First-principles data

According to PBEsol+DMFT, SmRuGe [P4/nmm] has a coefficient of the T-linear term in the electronic heat capacity of 5.859 mJ/(mol K²).
At the r2SCAN+U level, CaNiCoF$_{6}$ [P4$_{2}$nm] shows a phonon entropy S$_{ph}$(50 K) of 18.0 J/(mol K), a phonon entropy S$_{ph}$(100 K) of 61.2 J/(mol K), a phonon entropy S$_{ph}$(200 K) of 151.2 J/(mol K), a phonon entropy S$_{ph}$(298 K) of 222.3 J/(mol K), a phonon entropy S$_{ph}$(600 K) of 367.2 J/(mol K) and a phonon entropy S$_{ph}$(1000 K) of 478.8 J/(mol K).